DFT results

r2SCAN+U run on Sr2VO(AsO4)2 in Cc (remark: the magnetic order is undecided) finished: net magnetic moment = 1.00 μB/formula unit
DFT-r2SCAN run on BaRuO3 in R-3m finished: net magnetic moment = 0.00 μB/formula unit
DFT-HSE06 run on Ga2Zn2Eu in P4/nmm (remark: another spin order may be lower) finished: net magnetic moment = 7.01 μB/formula unit
r2SCAN+rVV10 run on BaMg2S3 in C2/m finished: net magnetic moment = 0.00 μB/formula unit
DFT-PBE run on CdTe in Pm-3n finished: net magnetic moment = 0.00 μB/formula unit
DFT-r2SCAN run on Cs2Pd3Hg4Tl in R-3m finished: net magnetic moment = 0.00 μB/formula unit
DFT-r2SCAN run on PtCrCs4F12 in R-3m (remark: another spin order may be lower) finished: net magnetic moment = 2.00 μB/formula unit
r2SCAN+rVV10 run on AgS in Pbca finished: net magnetic moment = 0.00 μB/formula unit
DFT-r2SCAN run on Ru8Ta10Ba in P4/mmm finished: net magnetic moment = 0.00 μB/formula unit
DFT-r2SCAN run on Ru2TiGe in Fm-3m finished: net magnetic moment = 0.00 μB/formula unit
DFT-r2SCAN run on Nb6Mn6BeSi3As2 in P-6 finished: net magnetic moment = 0.00 μB/formula unit
DFT-r2SCAN run on Hf2As in Pnnm finished: net magnetic moment = 0.00 μB/formula unit
DFT-PBEsol run on PdCo3 in P-6m2 finished: net magnetic moment = 5.34 μB/formula unit
DFT-r2SCAN run on GaAlCuO4 in Imma (remark: another spin order may be lower) finished: net magnetic moment = 1.00 μB/formula unit
r2SCAN+U run on CrMn2NaO6 in P63/mcm (remark: the magnetic order is undecided) finished: net magnetic moment = 9.0 μB/formula unit
PBE0 run on TlNiCl3 in Pm-3m finished: net magnetic moment = 0.00 μB/formula unit
r2SCAN+rVV10 run on CdK2SiS4 in C2 finished: net magnetic moment = 0.00 μB/formula unit
r2SCANh run on SiTeS in C2/m finished: net magnetic moment = 0.00 μB/formula unit
DFT-r2SCAN run on Cu2NiMn3 in P42/mmc finished: net magnetic moment = 0.00 μB/formula unit
DFT-PBEsol run on Bi2SrO4 in C2/m finished: net magnetic moment = 0.00 μB/formula unit
DFT-PBEsol run on NiO in Cmcm finished: net magnetic moment = 0.00 μB/formula unit
r2SCAN+rVV10 run on Mn3Si2Te6 in P-31c finished: net magnetic moment = 5.00 μB/formula unit
DFT-r2SCAN run on Ti3Ta2MoB4 in P2/m finished: net magnetic moment = 0.00 μB/formula unit
r2SCAN+rVV10 run on W2ScRbO8 in P2/c finished: net magnetic moment = 0.00 μB/formula unit
DFT-PBE run on MnPBr in Pca21 (remark: not the ground state) finished: net magnetic moment = 1.01 μB/formula unit
DFT-r2SCAN run on Ti8Si in Fmmm finished: net magnetic moment = 0.58 μB/formula unit
DFT (LDA) run on YMnNiGe2 in I-4m2 finished: net magnetic moment = 2.08 μB/formula unit
DFT-r2SCAN run on NbTaMgBa3O9 in P3m1 finished: net magnetic moment = 0.00 μB/formula unit
DFT-r2SCAN run on Zn4Ni in I4/m finished: net magnetic moment = 0.00 μB/formula unit
DFT-HSE06 run on CuCN in P63mc finished: net magnetic moment = 0.00 μB/formula unit
DFT-PBEsol run on Au9MnHf2 in P4/mmm (remark: another spin order may be lower) finished: net magnetic moment = 4.45 μB/formula unit
r2SCAN+U+rVV10 run on TiW2O7 in P-1 (remark: the magnetic order is undecided) finished: net magnetic moment = 2.0 μB/formula unit